{"compound": "CmFePO", "space_group": "P4/nmm, no. 129", "method": "r²SCAN", "abs(CQ) for O [MHz]": 0.736, "highest zero-field quadrupole resonance frequency of the O nuclei [MHz]": 0.208}
{"compound": "CeRePO", "space_group": "P4/nmm, no. 129", "method": "r²SCAN", "absolute value of the spin moment μS at the Ce site (SOC included) [μB]": 0.58, "total spin magnetic moment with spin-orbit coupling [μB per formula unit]": 0.66}
{"compound": "CaHgSn", "space_group": "P63mc", "system": "electrons", "method": "r²SCAN + SOC", "remark": "The undoped crystal's own electrons and holes change the coefficient by 10 μV/K or more up to 10²¹ per cm³ at 300 K, up to 10²¹ at 600 K and up to 10²¹ at 900 K, and the second set's often at heavier doping and lower temperature too. Those values hang on the overlap, and on giving electrons and holes the same relaxation time. r2SCAN can close a real gap. HSE06 gives these bands no gap", "max. power factor/τ (T = 300 K) [×10¹⁰ W/(m K² s)]": 18, "max. power factor/τ (T = 600 K) [×10¹⁰ W/(m K² s)]": 53, "max. power factor/τ (T = 900 K) [×10¹⁰ W/(m K² s)]": 84}
{"compound": "Co2OF3", "space_group": "Imma, no. 74", "method": "HSE", "computed Eg (direct) [eV]": 2.49}
{"compound": "YScGa", "space_group": "P4/nmm, no. 129", "method": "MACE-MPA-0 (machine-learned potential)", "formation energy [eV/atom]": -0.48}
{"compound": "CsLiCdS2", "space_group": "I-4m2, no. 119", "method": "MACE-MPA-0+D3(BJ) (machine-learned potential)", "formation energy [eV/atom]": -1.17}
{"compound": "MnCO3 (manganese carbonate)", "space_group": "Pnma, no. 62", "method": "HSE", "computed bandgap [eV]": 5.41}
{"compound": "InGa3Se4", "space_group": "P2/m, no. 10", "system": "free-standing 2D crystal, 1-layer slab", "method": "HSE06+BSE", "Eb (lowest direct exciton) [eV]": 0.532, "lowest bright exciton energy [eV]": 2.409}
{"compound": "AuZn2", "space_group": "Pnma, no. 62", "method": "r²SCAN", "Au-5d N(EF) per eV per Au atom": 0.050, "Zn-3d N(EF) per eV per Zn atom": 0.005}
{"compound": "film of low-BaSi2O5 (100) on tetragonal La2O2Te (101)", "method": "r²SCAN+rVV10", "ideal work of separation [J m-2]": 0.76, "minimum interfacial distance [Å]": 2.44, "interface dipole [eV]": -0.43}
{"compound": "K3F2Br", "space_group": "Immm, no. 71", "system": "+3% [100] uniaxial strain", "method": "SevenNet-0 (machine-learned potential)", "min. optical phonon freq. at Γ (imag. as negative) [cm-1]": 45.65}
{"compound": "Sc2Al", "space_group": "P63/mmc, no. 194", "method": "r²SCAN", "square root of the per-axis mean-square displacement (MSD) of Sc at 0 K [Å]": 0.051, "square root of the per-axis mean-square displacement (MSD) of Al at 0 K [Å]": 0.056}